Simulation summary

rutile SnO2 (P42/mnm) was studied in PET-OMat-S (machine-learned potential), where its unit cell volume equals 75.76 Å³ and its number of atoms in the cell equals 6.
Within r2SCAN+D3(BJ), Cu<sub>2</sub>Te<sub>3</sub> (R-3m, #166) is found to have a cell volume (hexagonal axes) of 328.8 Å³ and a number of atoms in the cell of 15.